Co5Ir (space group P4/mmm) / GGA-PBEsol (remark: doubtful) / spin-orbit-induced magnetic anisotropy energy (positive for an easy axis) -0.189 meV atom⁻¹ / magnetocrystalline anisotropy energy density (positive for an easy axis) -2.731 MJ/m³